Computed values

At the GFN1-xTB (tight binding) level, In2Ga3BP6 [Pmm2, no. 25] shows an arithmetic mean of the Voigt and Reuss shear moduli of 35.24 GPa, a polycrystalline Young's modulus (Hill) of 92.45 GPa, a Poisson's ratio (Voigt–Reuss–Hill average) of 0.312, an estimated Vickers hardness (empirical correlation) of 5.321 GPa, a longitudinal sound velocity vl (polycrystalline) of 5.629 km/s and an aggregate shear-wave velocity VS of 2.944 km/s.

At the r2SCAN+rVV10 level, C12H9BrN2O2S [P-1, no. 2] shows a density of states effective mass for electrons of 8.2 mₑ, an effective density of states for electrons at room temperature of 5.9e+20 per cm³, an energy distance from the lowest conduction band to the next of 0.03 eV, a hole effective mass of 3.3 mₑ, a density of states effective mass of holes of 3.7 mₑ and a NV (300 K) of 1.8e+20 per cm³.

According to HSE06 + SOC, conduction electrons in BaTeS2 [Imm2, no. 44] has a Seebeck coefficient (1e+18 cm⁻³ doping, 600 K) of -652 μV K⁻¹, a Seebeck coefficient (1e+19 cm⁻³ doping, 600 K) of -454 μV K⁻¹, a Seebeck coefficient (1e+20 cm⁻³ doping, 600 K) of -265 μV K⁻¹ and a Seebeck coefficient (1e+21 cm⁻³ doping, 600 K) of -116 μV K⁻¹.

According to r2SCAN+rVV10 shifted to the HSE06 gap, Ce2H2IBr3 [P3m1] has a n(E ⊥ c) at 589 nm of 1.96 and a real part of the refractive index for E ∥ c at 589 nm of 1.91.